DFT results

When NbCl4 (C2/m) is calculated with r2SCAN+rVV10, the F_vib(50 K) is 36 meV atom⁻¹, the F_vib(100 K) is 32 meV atom⁻¹, the F_vib(200 K) is 14 meV atom⁻¹, the F_vib(298 K) is -14 meV atom⁻¹, the F_vib(600 K) is -142 meV atom⁻¹ and the F_vib(1000 K) is -370 meV atom⁻¹.